DFT results

compound & space group & system & method & remark & filled surface states above valence top [eV] & empty surface states below conduction bottom [eV] & tensile surface stress averaged over directions [N/m] \\
\hline
SmFe3(BO3)4 & R32 & (01-12) surface, ending in half a plane of O over FeB, half a plane of O and O & r²SCAN+U & 4f levels left out & 0.48 & 0.37 & 1.7 \\
Y2Si4CN6 & P21/c & (001) surface, ending in half a plane of N over N & r2SCAN & - & 0.50 & 0.69 & 3.2 \\